Calculated properties

- Sr₂Ni₃IrSn₄ in #115: r²SCAN first-neighbor distance r(Ni–Sn) 2.59 angstrom, first-neighbor distance r(Ir–Sn) 2.62 angstrom, first-neighbor distance r(Sr–Sn) 3.38 angstrom
- strontium carbonate in #11: r²SCAN first-neighbor distance r(C–O) 1.29 angstrom, first-neighbor distance r(Sr–O) 2.51 angstrom
- Tl₂AlCr₂Te₆ in #12: r2SCAN+rVV10 first-neighbor distance r(Cr–Te) 2.74 angstrom, first-neighbor distance r(Al–Te) 2.77 angstrom, first-neighbor distance r(Tl–Te) 3.33 angstrom
- C6H14N4O4S in C2/c: r2SCAN+rVV10 first-neighbor distance r(H–N) 1.02 angstrom, first-neighbor distance r(C–H) 1.09 angstrom, first-neighbor distance r(C–O) 1.24 angstrom, first-neighbor distance r(O–S) 1.44 angstrom
- ScGe₂TaO₈ in #119: r²SCAN first-neighbor distance r(Ge–O) 1.74 angstrom, first-neighbor distance r(Ta–O) 2.03 angstrom, first-neighbor distance r(Sc–O) 2.10 angstrom
- RbAg₂FeV₂O₈ in #147: r2SCAN+U first-neighbor distance r(V–O) 1.66 angstrom, first-neighbor distance r(Fe–O) 2.01 angstrom, first-neighbor distance r(Ag–O) 2.32 angstrom, first-neighbor distance r(Rb–O) 3.03 angstrom
- Rh₈Zn₅B₄ in #65: r²SCAN first-neighbor distance r(Rh–B) 2.12 angstrom, closest Zn–Zn contact distance 2.47 angstrom, first-neighbor distance r(Rh–Zn) 2.57 angstrom
- HfV3C2As2 in P3m1: r²SCAN first-neighbor distance r(V–C) 2.10 angstrom, first-neighbor distance r(Hf–C) 2.24 angstrom, first-neighbor distance r(V–As) 2.51 angstrom
- C₂H₆ClNO₄S₂ in #14: r2SCAN+rVV10 first-neighbor distance r(C–H) 1.09 angstrom, first-neighbor distance r(O–S) 1.43 angstrom, first-neighbor distance r(N–S) 1.71 angstrom, first-neighbor distance r(N–Cl) 1.72 angstrom
- Mn₂NbGa in #123: r²SCAN first-neighbor distance r(Mn–Ga) 2.70 angstrom, first-neighbor distance r(Mn–Nb) 2.73 angstrom
- NiSb₂Se₄ in #12: r2SCAN+rVV10 first-neighbor distance r(Ni–Se) 2.46 angstrom, first-neighbor distance r(Sb–Se) 2.63 angstrom
- Dy₂AlGe₂ in #127: r²SCAN closest Ge–Ge contact distance 2.53 angstrom, first-neighbor distance r(Al–Ge) 2.73 angstrom, first-neighbor distance r(Dy–Ge) 2.88 angstrom
- CeMn₂UO₈ in #82: r2SCAN+U first-neighbor distance r(Mn–O) 1.89 angstrom, first-neighbor distance r(U–O) 2.10 angstrom, first-neighbor distance r(Ce–O) 2.23 angstrom
- Ba₂TmCu₃O₆ in #123: r²SCAN first-neighbor distance r(Cu–O) 1.80 angstrom, first-neighbor distance r(Tm–O) 2.37 angstrom, first-neighbor distance r(Ba–O) 2.76 angstrom
- 6H-rubidium zinc fluoride: r²SCAN first-neighbor distance r(Zn–F) 2.01 angstrom, first-neighbor distance r(Rb–F) 2.90 angstrom
- SrPb₂CdF₈ in #47: r²SCAN first-neighbor distance r(Cd–F) 2.34 angstrom, first-neighbor distance r(Sr–F) 2.48 angstrom, first-neighbor distance r(Pb–F) 2.51 angstrom
- MgRh₂Bi in #225: r²SCAN first-neighbor distance r(Mg–Rh) 2.80 angstrom, first-neighbor distance r(Rh–Bi) 2.80 angstrom
- germanium monosulfide in #44: r2SCAN+rVV10 first-neighbor distance r(Ge–S) 2.42 angstrom
- titanium borate in #15: r2SCAN+U first-neighbor distance r(B–O) 1.37 angstrom, first-neighbor distance r(Ti–O) 2.05 angstrom
- Mn2Sb3O5I3 in P-1: r2SCAN+U+rVV10 first-neighbor distance r(Sb–O) 1.98 angstrom, first-neighbor distance r(Mn–O) 2.05 angstrom, first-neighbor distance r(Mn–I) 2.94 angstrom
- Y₂Cu₂O₅ in #12: r2SCAN+U first-neighbor distance r(Cu–O) 1.88 angstrom, first-neighbor distance r(Y–O) 2.26 angstrom
- Fr₃GeS₃ in #12: r2SCAN+rVV10 first-neighbor distance r(Ge–S) 2.24 angstrom, first-neighbor distance r(Fr–S) 3.51 angstrom
- Sc₄GeSe₂ in #63: r²SCAN first-neighbor distance r(Sc–Se) 2.61 angstrom, first-neighbor distance r(Sc–Ge) 2.70 angstrom
- spinel zinc ferrite: r2SCAN+U first-neighbor distance r(Zn–O) 1.98 angstrom, first-neighbor distance r(Fe–O) 2.03 angstrom
- BaSr₂AlO in #123: r2SCAN+rVV10 first-neighbor distance r(Sr–O) 2.57 angstrom, first-neighbor distance r(Ba–O) 2.74 angstrom, first-neighbor distance r(Ba–Al) 3.63 angstrom
- Na₂MnAuBr₆ in #1: r2SCAN+U+rVV10 first-neighbor distance r(Au–Br) 2.42 angstrom, first-neighbor distance r(Mn–Br) 2.50 angstrom, first-neighbor distance r(Na–Br) 2.80 angstrom
- Y₂Rh₄GaSi₃ in #115: r²SCAN first-neighbor distance r(Rh–Si) 2.33 angstrom, first-neighbor distance r(Rh–Ga) 2.45 angstrom, first-neighbor distance r(Y–Rh) 3.11 angstrom
- Sc₂ZnGa₂ in #12: r²SCAN first-neighbor distance r(Zn–Ga) 2.44 angstrom, first-neighbor distance r(Sc–Ga) 2.84 angstrom
- CuAs₂O₆ in #12: r²SCAN first-neighbor distance r(As–O) 1.80 angstrom, first-neighbor distance r(Cu–O) 2.03 angstrom
- TiNi₁₅Si₄ in #123: r²SCAN closest Ni–Ni contact distance 2.44 angstrom, first-neighbor distance r(Ni–Si) 2.44 angstrom, first-neighbor distance r(Ti–Ni) 2.47 angstrom
- Ti5SiSb3 in P63/mcm: r²SCAN first-neighbor distance r(Ti–Si) 2.53 angstrom, closest Ti–Ti contact distance 2.74 angstrom, first-neighbor distance r(Ti–Sb) 2.82 angstrom
- Sr4NbVO8 in Cmmm: r2SCAN+U first-neighbor distance r(Nb–O) 1.96 angstrom, first-neighbor distance r(V–O) 1.99 angstrom, first-neighbor distance r(Sr–O) 2.43 angstrom